First-principles data

formula, symmetry, theory, energy above the ground-state hull [meV per atom], atomization energy per atom [eV per atom], total density of states (TDOS) at EF [per eV per atom], γ_band [mJ/(mol K²)], density [g/cc], formation energy E_f calculated with spin–orbit coupling (SOC) [eV per atom]
Sc4SiAsTe2, P2/m, DFT-r2SCAN, 21, 4.84, 0.33, 6.16, 4.85, -1.308
NiRu4Ir, Amm2, DFT-r2SCAN, 68, 6.13, 0.82, 11.52, 13.74, 0.025